First-principles data

1. Mo₂CoB₂ (space group Immm, no. 71): r²SCAN Fermi velocity vF (rms) 0.36 ×10⁶ m/s, ω_log 32 meV, α²F(ω)/ω-weighted RMS phonon energy 39 meV, product λ⟨ω²⟩ of electron-phonon coupling strength and mean-square phonon energy 540 meV², phonon energy at which the cumulative electron-phonon coupling λ(ω) reaches half its total 27 meV, maximum phonon energy 84 meV
2. Y₃RhAu₂In₃ (space group P6̄2m, no. 189): PBEsol + SOC Fermi velocity vF (rms) 0.39 ×10⁶ m/s, ω_log 8.5 meV, α²F(ω)/ω-weighted RMS phonon energy 12 meV, product λ⟨ω²⟩ of electron-phonon coupling strength and mean-square phonon energy 67 meV², phonon energy at which the cumulative electron-phonon coupling λ(ω) reaches half its total 9.5 meV, maximum phonon energy 25 meV
3. trigonal barium disilicide: r²SCAN Fermi velocity vF (rms) 0.64 ×10⁶ m/s, ω_log 21 meV, α²F(ω)/ω-weighted RMS phonon energy 27 meV, product λ⟨ω²⟩ of electron-phonon coupling strength and mean-square phonon energy 250 meV², phonon energy at which the cumulative electron-phonon coupling λ(ω) reaches half its total 23 meV, maximum phonon energy 50 meV
4. BaAu₅ (space group P6/mmm, no. 191): PBEsol + SOC Fermi velocity vF (rms) 0.60 ×10⁶ m/s, ω_log 7.4 meV, α²F(ω)/ω-weighted RMS phonon energy 8.9 meV, product λ⟨ω²⟩ of electron-phonon coupling strength and mean-square phonon energy 37 meV², phonon energy at which the cumulative electron-phonon coupling λ(ω) reaches half its total 6.8 meV, maximum phonon energy 22 meV
5. Ti₂Nb₃Ru (space group P6₃/mmc, no. 194): r²SCAN Fermi velocity vF (rms) 0.35 ×10⁶ m/s, ω_log 18 meV, α²F(ω)/ω-weighted RMS phonon energy 20 meV, product λ⟨ω²⟩ of electron-phonon coupling strength and mean-square phonon energy 150 meV², phonon energy at which the cumulative electron-phonon coupling λ(ω) reaches half its total 18 meV, maximum phonon energy 41 meV